Computed values

Q: What does r2SCAN give for CuNpO4 (P21/c, monoclinic)?
A: The energy offset ΔE to the next same-spin valence band is 0.08 eV.

Q: What does r2SCAN give for BiRuO4 (C2/c, monoclinic)?
A: The energy offset ΔE to the next same-spin valence band is 0.51 eV.

Q: What does r2SCAN+U+rVV10 give for Rb2CoCl5 (P2/m, monoclinic)?
A: The energy offset ΔE to the next same-spin valence band is 0.12 eV.